Calculated properties

Q: What does r2SCAN meta-GGA give for trigonal MgZnO₂ (#156)?
A: The % change in a per 1% change in cell volume is 0.28 and the per cent change in c-axis length for a unit-cell volume change of 1 per cent is 0.43.

Q: What does r2SCAN+U give for monoclinic Ca₂CrSbO₆ (#14)?
A: The % change in a per 1% change in cell volume is 0.34, the percent change in lattice parameter b per 1% change in volume is 0.32 and the per cent change in c-axis length for a unit-cell volume change of 1 per cent is 0.35.

Task: estimate the r2SCAN meta-GGA result for stannite Cu2CdSnS4 (I-42m).
Answer: % change in a per 1% change in cell volume 0.32 and per cent change in c-axis length for a unit-cell volume change of 1 per cent 0.37

Q: What does r2SCAN meta-GGA give for rhombohedral ZnAl₁₀O₁₆ (#160)?
A: The % change in a per 1% change in cell volume is 0.31 and the per cent change in c-axis length for a unit-cell volume change of 1 per cent is 0.37.

Q: What does r2SCAN meta-GGA give for tetragonal Sr₅Sn₃ (#140)?
A: The % change in a per 1% change in cell volume is 0.27 and the per cent change in c-axis length for a unit-cell volume change of 1 per cent is 0.47.

Q: What does r2SCAN meta-GGA give for B-gadolinium(III) oxide?
A: The % change in a per 1% change in cell volume is 0.52, the percent change in lattice parameter b per 1% change in volume is 0.20 and the per cent change in c-axis length for a unit-cell volume change of 1 per cent is 0.31.

Task: estimate the r2SCAN meta-GGA result for tetragonal AgCd₂GaS₄ (#121).
Answer: % change in a per 1% change in cell volume 0.30 and per cent change in c-axis length for a unit-cell volume change of 1 per cent 0.40

Q: What does r2SCAN meta-GGA give for rhombohedral NiTi₃S₆ (#148)?
A: The % change in a per 1% change in cell volume is 0.29 and the per cent change in c-axis length for a unit-cell volume change of 1 per cent is 0.43.

Task: estimate the r2SCAN meta-GGA result for monoclinic InTaO₃ (#12).
Answer: % change in a per 1% change in cell volume -0.04, percent change in lattice parameter b per 1% change in volume 0.21 and per cent change in c-axis length for a unit-cell volume change of 1 per cent 0.88